DFT (PBE) gives LiTaO3 (C2/c) a conventional cell volume (Z = 8) of 496.0 Å³ and a volume per atom of 12.40 Å³.
r2SCAN meta-GGA predicts that CrRuAs (P-62m) has a cell volume V of 132.5 Å³, a number of formula units Z of 3 and a volume per atom of 14.72 Å³.
DFT (PBEsol) predicts that CoIrPdNi5Si8 (Pm) has a cell volume V (Z = 1) of 199.0 Å³ and a volume per atom of 12.44 Å³.
HSEsol gives Ca7ZnO8 (P4/mmm) a cell volume V (Z = 1) of 207.2 Å³.
DFT (PBEsol) gives Ag2S (P212121) a cell volume of 208.6 Å³, a number of atoms in the cell of 12 and a volume per atom of 17.39 Å³.
HSE06 hybrid DFT gives LiScO2 (I41/amd) a cell volume V (Z = 4) of 162.2 Å³.
r2SCAN meta-GGA gives B20 PtAl (P213) a cell volume V of 116.0 Å³ and a number of formula units Z of 4.
r2SCAN meta-GGA gives Nb2MnB2 (P4/mbm) a cell volume V of 115.1 Å³ and a number of atoms in the cell of 10.